Simulation summary

Formula & Symmetry & Functional & Result \\
\hline
PtPd$_{2}$Cu intermetallic & P4/mmm & r2SCAN-L & volume of the unit cell 58.29 Å³; number of atoms in the cell 4; volume per atom 14.57 Å³ \\
tungsten phosphide (WP) & P-6m2 & PBE & volume of the unit cell (2 atoms) 29.31 Å³ \\
GdMgTl2 & P4/mmm & r²SCAN & volume of the unit cell 101.3 Å³; number of atoms in the cell 4; volume per atom 25.32 Å³ \\
LaYO$_{2}$(C$_{2}$O$_{4}$) & Fmm2 & HSE06 & volume of the unit cell 550.0 Å³; number of formula units Z 4 \\
scandium aluminum nitride (ScAlN$_{2}$) & P-4m2 & MACE-MPA-0 (machine-learned potential) & volume of the unit cell 50.05 Å³; number of atoms in the cell 4 \\
BaAgIn6 & P4/mmm & PET-OMat-S (machine-learned potential) & volume of the unit cell 231.6 Å³; number of formula units Z 1 \\
ZnCd$_{3}$Se$_{2}$Te$_{2}$ & P3m1 & PBE & volume of the unit cell 251.2 Å³; number of formula units Z 1; volume per atom 31.40 Å³ \\
rhombohedral NaSc2ZrO2N2 & R-3m, rhombohedral & r2SCAN+rVV10 & volume of the unit cell (hexagonal axes) 278.9 Å³; number of formula units Z 3 \\
LiTaOF4 & C2 & r²SCAN & volume of the unit cell 186.9 Å³; number of formula units Z 2 \\
Ta$_{4}$W$_{3}$Ru intermetallic & Fmmm & MACE-MPA-0 (machine-learned potential) & volume of the unit cell 1077 Å³; number of formula units Z 8 \\
vacancy-ordered double perovskite Cs$_{2}$PtBr$_{6}$ & Fm-3m & r²SCAN & volume of the unit cell 1262 Å³; number of formula units Z 4; volume per atom 35.05 Å³ \\
titanium selenide (TiSe) & Pnma & r2SCAN+D3(BJ)-ATM+SOC & volume of the unit cell (8 atoms) 138.1 Å³ \\
HfMo2 & Fd-3m & r²SCAN & volume of the unit cell 430.8 Å³; number of formula units Z 8 \\
CaAl2Ge2 & P-3m1 & r²SCAN & volume of the unit cell (5 atoms) 107.6 Å³ \\
strontium gallium iridium oxide (SrGaIrO$_{6}$) & P312 & r²SCAN & volume of the unit cell (Z = 1) 122.9 Å³ \\
ScGe3BiTe6 & R3m & r2SCAN+rVV10 & volume of the unit cell (hexagonal axes, 33 atoms) 979.1 Å³; volume per atom 29.67 Å³ \\